rhombohedral BiGd3O6 (space group R-3, No. 148) by r²SCAN -> unit cell volume (hexagonal axes) 930.6 Å³, number of formula units Z 6
cubic Hg4Se3S (space group P-43m, No. 215) by r2SCANh -> unit cell volume 227.0 Å³, number of formula units Z 1, volume per atom 28.38 Å³